DFT results

According to LDA, FeCaSb₂ (P4/nmm) (remark: doubtful) has a magnetocrystalline anisotropy energy (positive for an easy axis) of -0.072 meV atom⁻¹. At the GGA-PBEsol level, Rh₅Co₃ (P4/mmm) (at the lattice parameters of Co₃Pt₅) (remark: doubtful) shows a magnetocrystalline anisotropy energy (positive for an easy axis) of -0.012 meV atom⁻¹ and a magnetocrystalline anisotropy energy per unit volume (positive values favor an easy axis) of -0.139 MJ/m³.